PbBiO(AsO<sub>4</sub>) (#12), (11-1) slab, Pb-terminated, with O beneath, from the bulk band edges by HSE06 -> E<sub>vac</sub> − E<sub>VBM</sub> 6.38 eV